{"formula": "Sr22Nb10O47", "sg": "P1", "xc": "DFT (r2SCAN)", "magnetic moment [μB/formula unit]": 0.00}
{"formula": "Ag₆O₈Sr", "sg": "Fm3̄m", "xc": "r2SCANh", "magnetic moment [μB/formula unit]": 0.62}
{"formula": "IrMn₃", "sg": "Pm3̄m", "xc": "PBEsol+SOC", "remark": "doubtful", "magnetic moment [μB/formula unit]": 1.11}
{"formula": "CsGdCdS3", "sg": "Cmcm", "xc": "DFT (r2SCAN)", "magnetic moment [μB/formula unit]": 0.00}
{"formula": "Cu3ZrO5", "sg": "P21/c", "xc": "DFT (r2SCAN)", "magnetic moment [μB/formula unit]": 0.00}
{"formula": "AlMnSi₂", "sg": "P2₁/m", "xc": "DFT (r2SCAN)", "remark": "the magnetic order is undecided", "magnetic moment [μB/formula unit]": 0.00}
{"formula": "Li6Cu5AuAs2OCl2", "sg": "P4/mmm", "xc": "DFT (r2SCAN)", "magnetic moment [μB/formula unit]": 0.00}
{"formula": "Fe₄Ni₅Zn", "sg": "Pmmm", "xc": "DFT (r2SCAN)", "remark": "the magnetic order is undecided", "magnetic moment [μB/formula unit]": 14.48}
{"formula": "FeTa₃", "sg": "P4/mmm", "xc": "DFT (PBEsol)", "magnetic moment [μB/formula unit]": 0.44}
{"formula": "AlFeLa₂O₆", "sg": "P4/mmm", "xc": "DFT-LDA", "remark": "another spin order may be lower", "magnetic moment [μB/formula unit]": 2.26}
{"formula": "HHfS", "sg": "R3̄m", "xc": "r2SCAN+rVV10", "magnetic moment [μB/formula unit]": 0.00}
{"formula": "double perovskite Ca₂O₆TeZn", "xc": "DFT (r2SCAN)", "magnetic moment [μB/formula unit]": 0.00}
{"formula": "GeN₄Ti₂", "sg": "Fd3̄m", "xc": "DFT (r2SCAN)", "magnetic moment [μB/formula unit]": 0.00}
{"formula": "F₈RuZr", "sg": "Cccm", "xc": "r2SCAN+rVV10", "magnetic moment [μB/formula unit]": 0.00}
{"formula": "Ag₂BaSe₄Si", "sg": "I4̄2m", "xc": "r2SCAN+rVV10", "magnetic moment [μB/formula unit]": 0.00}
{"formula": "C15 uranium dialuminide", "xc": "DFT-LDA", "remark": "other calculations of this phase find no net moment", "magnetic moment [μB/formula unit]": 1.43}
{"formula": "Mo₃NiTe₃", "sg": "C2/m", "xc": "r2SCAN+rVV10", "magnetic moment [μB/formula unit]": 0.00}
{"formula": "AlHf₂", "sg": "I4/mcm", "xc": "DFT (r2SCAN)", "magnetic moment [μB/formula unit]": 0.00}
{"formula": "SrSiF₆ (strontium fluorosilicate)", "sg": "R3̄m", "xc": "DFT (r2SCAN)", "magnetic moment [μB/formula unit]": 0.00}
{"formula": "CeGaNi", "sg": "P6̄2m", "xc": "DFT (r2SCAN)", "magnetic moment [μB/formula unit]": 0.00}
{"formula": "Ni₂ReRh₅", "sg": "I4/mmm", "xc": "DFT (PBEsol)", "remark": "another spin order may be lower", "magnetic moment [μB/formula unit]": 0.80}
{"formula": "Sr2ZnTeO6", "sg": "P21/c", "xc": "DFT (r2SCAN)", "magnetic moment [μB/formula unit]": 0.00}
{"formula": "Co₅Cr", "sg": "P4/mmm", "xc": "AM05", "remark": "another spin order may be lower", "magnetic moment [μB/formula unit]": 7.03}
{"formula": "DyIr₂Si₂", "sg": "P4/nmm", "xc": "DFT (r2SCAN)", "remark": "4f moments left out", "magnetic moment [μB/formula unit]": 0.00}